Q: What does DFT-r2SCAN give for alpha-niobium dioxide (space group I4₁/a, no. 88)?
A: The highest polar LO phonon frequency is 767 cm-1.

Q: What does r²SCAN with HSE06 band edges give for interstitial sulfur in Zn₃SeS₂ (space group Cc, no. 9)?
A: The ZPL position for electron capture by a center of charge +1 is 2.34 eV, the Franck–Condon relaxation energy on electron trapping by the +1 charge state is 0.37 eV, the mean phonon energy E_ph for capture of an electron by the +1 charge state is 36 meV, the classical electron capture barrier for charge state +1 is 2.62 eV, the photoluminescence peak energy for radiative recombination of a conduction-band electron with the defect in charge state +1 is 1.97 eV and the emission linewidth at 300 K for electron capture by the +1 charge state is 0.35 eV.

Q: What does r²SCAN+rVV10 with HSE06 band edges give for cobalt on the magnesium site in NiAs-type magnesium telluride?
A: The ZPL position for hole capture by a center of charge -1 is 1.09 eV, the reorganization energy for hole capture by the q = -1 defect is 0.25 eV, the mean energy of the phonons coupled to hole capture by a centre of charge -1 is 21 meV, the lower bound on the Huang–Rhys factor S for hole capture in charge state -1 is 11.7, the classical NMP hole-capture barrier (initial charge state -1) is 0.69 eV and the peak emission energy E_em for hole capture at charge -1 (if radiative) is 0.83 eV.

Task: estimate the DFT-r2SCAN result for V₄AlSn (space group Cmmm, no. 65).
Answer: L* (CIELAB colour) 78, a* value -1, colour coordinate b* 0.00 and chroma C* 1